Simulation summary

Compound, Symmetry, Method, Unit cell volume (9 atoms) [Å³], Volume per atom [Å³]
AuBa₆Pt₂, "P3̄1m, trigonal", PBEsol, 398.2, 44.25